## CsMgRhF6 (space group Imma)
DFT-r2SCAN results
mean Bader charge (Cs): 0.95 e
mean Bader charge (Mg): 1.80 e
mean Bader charge (Rh): 1.69 e
mean Bader charge (F): -0.74 e

## Nb2AuGa (space group P4/mmm)
DFT-r2SCAN results
mean Bader charge (Nb): 0.80 e
mean Bader charge (Au): -1.41 e
mean Bader charge (Ga): -0.20 e